DFT results

With r²SCAN, we obtain for stillwellite-type PrGeBO5 (P31) a largest longitudinal e of 0.28 C/m², a largest longitudinal d of 2.1 pC/N, a largest shear d of 4.4 pC/N, a size of hydrostatic d of 0.6 pC/N, a largest longitudinal g of 23.1 mV m/N and a largest thickness coupling k2 of 0.4 %. With HSE, we obtain for wolframite-type ScTaO4 (P2/c, #13) a calculated band gap of 5.76 eV. With HSE, we obtain for the (11-1) baddeleyite-type NbON surface (O termination above N, from the bulk band edges) a surface ionization energy of 7.25 eV. With r²SCAN, we obtain for ZrNb2C2 (Immm, #71) a plasma energy of 4.1 eV, a root mean square Fermi speed of 0.56 ×10⁶ m/s, a states of both spins at Fermi level of 0.29 per eV per atom, an electron phonon coupling lambda of 0.29, a transport electron phonon coupling of 0.31 and a phonon energy below which half of the transport coupling lies of 27 meV.